Simulation summary

Ni$_3$InGa$_2$ (space group #191); DFT (r2SCAN); calculated E$_{gap}$ 0.00 eV